Calculated properties

| formula | space group | functional | result |
|---|---|---|---|
| Ta3Co | No. 225 | DFT (PBE) | cell volume V (16 atoms) 259.8 Å³ |
| Li2WO4 | Pnma | r2SCAN meta-GGA | cell volume (28 atoms) 331.2 Å³ |